We ran PBEsol + spin-orbit coupling on fluorite-type platinum dialuminide and found that its superconducting gap is 0.041 meV, its London penetration depth is 31 nm, its coherence length is 3500 nm, its Sommerfeld coefficient with phonon enhancement is 3.9 mJ/(K² mol of formula units), its states of both spins at Fermi level is 0.40 per eV per atom and its plasma energy is 7.5 eV.